* In2SrSe2S2 (space group Fddd, No. 70): HSE06 calculated bandgap 2.83 eV
* MgCoAl3 (space group Pnma): r²SCAN real part of the dielectric constant at a wavelength of 633 nm -1.5, imaginary permittivity ε″ at 633 nm 23
* NpNiSr2S5 (space group Cmc2_1, No. 36): r²SCAN unsigned on-site spin magnetic moment (Ni, w/ SOC) 1.28 Bohr magnetons, unsigned on-site spin magnetic moment (Np, w/ SOC) 2.75 Bohr magnetons
* CuLa2P2O (space group C2/m, No. 12), absolute temperature 300 K: r²SCAN lattice thermal conductivity along the a axis within a single 100 nm grain 2.1 W m-1 K-1, lattice thermal conductivity κL of an individual 100 nm crystallite along the b axis 5.2 W m-1 K-1, intragrain lattice thermal conductivity along c for a grain size of 100 nm 2.4 W m-1 K-1
* AlInTe2 (space group I4/mcm, No. 140): r²SCAN+rVV10 absolute value of the nuclear quadrupole coupling constant of aluminum 0.598 MHz, highest-frequency Al NQR line 0.179 MHz, electric field gradient (EFG) Vzz at tellurium nuclei -14.6 ×10²¹ V/m², η of the EFG at Te 0.83
* P21/m HfS3(001) on C2/c LiTa3O8(110): r²SCAN+rVV10 interfacial work of separation 0.26 J/m^2, d_min (film–substrate) 2.55 Å, interfacial dipole -0.04 eV
* Rb3PuF6 (space group P21/c): r²SCAN+U unsigned on-site spin magnetic moment (Pu, w/ SOC) 4.23 Bohr magnetons, spin contribution to the total magnetic moment with SOC 4.86 μB per formula unit
* pyrite-type palladium diantimonide, hole transport: HSE06 with spin–orbit coupling Seebeck coefficient (1e+18 cm⁻³ doping, 300 K) 21 μV/K, Seebeck coefficient (1e+19 cm⁻³ doping, 300 K) 21 μV/K, Seebeck coefficient (1e+20 cm⁻³ doping, 300 K) 21 μV/K, Seebeck coefficient (1e+21 cm⁻³ doping, 300 K) 18 μV/K
* SrAu2O4 (space group I41/a), (101) surface, ending in half a plane of Au over Sr: r²SCAN outward shift δz of outer Au atoms with respect to mid-slab -0.38 Å
* Cu3AsS (space group P2_1/m, No. 11): r²SCAN luminous transmittance of a 10 nm thick film 73 %, hyperbolic window width 0.00 eV, mean imaginary part of the interband dielectric function from 800 to 2500 nm 27
* Tl2FeLa6 (space group P-62m, No. 189): r²SCAN+rVV10 B0 43 GPa
* Pd3GeAs (space group Pmc2_1, No. 26): r²SCAN unscreened Drude ħω_p 3.99 eV, minimum unscreened ħω_p over polarizations 3.02 eV, lowest volume plasmon energy Ep 14.84 eV, localized surface plasmon resonance quality factor −ε1/ε2 at 633 nm 0.24, solar absorptance at zero transmittance 38 %, luminous transmittance of a 10 nm thick film 26 %
* Sn2InNa (space group P2_12_12_1, No. 19): r²SCAN+rVV10 formation energy from the elements -0.21 eV per atom
* GaZnAgS3 (space group Cm, No. 8), (010) facet: r²SCAN surface ionization potential 6.11 eV
* xenotime-type scandium orthoarsenate, wavelength: 193, thickness: 1000, diameter: 30, bias: 2, gap: G0W0, bands: semilocal: G₀W₀@r²SCAN, with r²SCAN's spin-orbit correction calculated photodiode Eg 6.88 eV
* AgMoFr2Cl6 (space group Fm-3m, No. 225): WC largest atomic spin magnetic moment 2.170 Bohr magnetons
* Cs2Ga2TeS3 (space group Cm): r²SCAN+rVV10 electric field gradient (EFG) Vzz at cesium nuclei 5.11 ×10²¹ V/m², η of the EFG at Cs 0.39, absolute value of the nuclear quadrupole coupling constant of cesium 0.424 MHz, highest-frequency Cs NQR line 0.089 MHz, electric field gradient (EFG) Vzz at tellurium nuclei -34.9 ×10²¹ V/m², η of the EFG at Te 0.28
* sulfurous anhydride (SO2) (space group P2_1, No. 4), under 1 GPa pressure: HSE06+D3 calculated bandgap 4.11 eV
* Nb2SnBa3O9 (space group P-3m1, No. 164): r²SCAN (remark: has imaginary modes) minimum phonon frequency (negative if imaginary) -154 cm^-1, high-frequency edge of the phonon DOS 777 cm^-1, highest zone-center longitudinal optical phonon frequency 766 cm^-1
* PtIrCe (space group Imma, No. 74): r²SCAN mean atomic volume 18.5 Å³ per atom
* wadeite (ZrK2Si3O9), point defect Al_Si: r²SCAN with HSE06 band edges (remark: further charges may be stable) number of unpaired spins in charge state 0 1, number of unpaired spins in charge state -1 0.00
* Pd2LaSi2 (space group P4/nmm, No. 129): r²SCAN absorption cross section per particle volume (C_abs/V) for a small sphere immersed in water, 400 to 700 nm 24 μm²/μm³, absorption cross section per particle volume (C_abs/V) for a small sphere immersed in water, 700 to 1350 nm 6.9 μm²/μm³
* MgZr2Rh2 (space group P4/mbm): r²SCAN nearest-neighbour bond length d(Zr–Rh) 2.71 Å, nearest-neighbour bond length d(Mg–Rh) 2.96 Å
* Mg5SSe3Te (space group R3m, No. 160): PBEsol hole effective mass mh* harmonically averaged over directions 0.476 m0